formula; space group; case; method; tensile surface stress τ averaged over in-plane directions [N/m]
(0 0 1) MnCo6Al5 surface; Cmmm, #65; terminated by half a layer of Al, with 3 Co beneath; r²SCAN; 3.1
(0001) Rb3W2Cl9 surface; P63/mmc, #194; Rb-terminated, with 3 Cl beneath; r2SCAN+U+rVV10; 0.1
SrPt2Al2; I4/mmm; (101) surface, ending in half a plane of Sr over Al; r²SCAN; 1.1
(1 0 0) HfNiCuIn surface; F-43m, #216; terminated by half a layer of NiCu, with HfIn beneath; r²SCAN; 1.6
(10-10) Ca4V2O9 surface; P-3c1, #165; terminated by 2 Ca, with O beneath; r²SCAN; -1.0
(0 1 1) Mo2N surface; Pmmn, #59; Mo-terminated, with MoN beneath; r²SCAN; -0.5
(01-12) Ba3SrTa2O9 surface; P-3m1, #164; terminated by half a layer of O, with Ta beneath; r²SCAN; -0.1
(0 0 1) orthorhombic GeSe surface; -; Ge-terminated, with Se beneath; r2SCAN+rVV10; 0.4
(1 1 0) Ca3MgIn surface; Cmcm, #63; Ca-terminated, with Mg, Ca and In beneath; r²SCAN; 0.5
ScNi2; Fd-3m; (110) surface, ending in half a plane of Ni over ScNi; r²SCAN; 1.1
SnNb5Se8; C2/m; (010) surface, ending in SnNb5Se8 over SnNb5Se8; r²SCAN; 0.0
(1 0 0) BaPd2SnBi surface; P21/m, #11; Pd-terminated, with BaBi beneath; r2SCAN+rVV10; 0.9
YMn2Ge2; I4/mmm; (101) surface, ending in Ge over Mn; r²SCAN; 1.1
TbRh2Si2; I4/mmm; (101) surface, ending in half a plane of Tb over Rh; r²SCAN; 0.4
(1 0 0) Ni5O8 surface; C2/m, #12; Ni-terminated, with 4 O beneath; r2SCAN+U; -0.9
(10-10) HoAgPb surface; P63mc, #186; AgPb-terminated, with 2 Ho beneath; r²SCAN; 1.5
LaTiAsO2; Cmcm; (100) surface, ending in LaTiAsO2 over LaTiAsO2; r²SCAN; 1.0
(10-10) Mg2B surface; P-3m1, #164; terminated by half a layer of Mg, with MgB beneath; r²SCAN; 1.0
Zr4GaSi; I422; (100) surface, ending in half a plane of GaSi over 2 Zr; r²SCAN; 2.2
iridarsenite (IrAs2); P21/c; (001) surface, ending in As over As and Ir; r²SCAN; -0.7
(1 1 0) Ga surface; Cmce, #64; Ga-terminated, with Ga beneath; r²SCAN; 0.6
(0 1 1) ZrNF surface; P21/c, #14; F-terminated, with ZrN2 beneath; r²SCAN; 0.7
(0001) 6H-BaRuO3 surface; P63/mmc, #194; terminated by half a layer of Ru, with 3 O beneath; r²SCAN; -1.3
(0 0 1) EuPdGa3 surface; Cmcm, #63; terminated by half a layer of Ga, with EuPdGa beneath; r²SCAN; 0.5